According to r²SCAN, a (001)-oriented surface of Ba2Pd2Ga3 (C2/m) (outermost layer half a plane of Ga, subsurface Pd) has a tensile surface stress averaged over directions of 0.2 N/m.
According to r²SCAN with HSE06 band edges, a missing Cd atom in wurtzite-stannite Cu2CdSiSe4 (remark: further charges may be stable) has a unpaired electrons (charge -1) of 1 and a unpaired electrons (charge -2) of 0.00.
At the r²SCAN+rVV10 level, K3PaS8 (I-42m) shows an electron density of states mass of 18 m_e, an effective density of conduction states at 300 K of 1.9e+21 per cm³, a distance to the next conduction band of 0.00 eV, a hole mass of 1.4 m_e, a hole density of states mass of 2.2 m_e and an effective density of valence states at 300 K of 8.2e+19 per cm³.
According to r²SCAN+SOC, a (100)-oriented surface of monoclinic hafnium(IV) oxide (film thickness 15.1 Å) has a surface electron affinity of 3.26 eV. When HfO2 (phase not stated) is measured, the surface electron affinity is 2.7 eV.
At the r²SCAN level, GdMg2 (Fd-3m) shows a field gradient Vzz (Gd) of 6.66 ×10²¹ V/m², a field gradient's asymmetry (Gd) of 0.00, a quadrupole coupling size (Gd) of 205 MHz, a highest NQR line (Gd) of 102 MHz, a field gradient Vzz (Mg) of 0.56 ×10²¹ V/m² and a field gradient's asymmetry (Mg) of 0.74.
At the AM05 level, AgCu2 (Cmcm) shows a density of states within about 0.2 eV of the Fermi level of 0.312 states/eV per atom.
According to r²SCAN, monoclinic Nb12WO33 has an elastic constant (C46) of 2.3 GPa.
According to r²SCAN, La3Rh2AgIn3 (P-62m) has a formation energy of -0.71 eV per atom.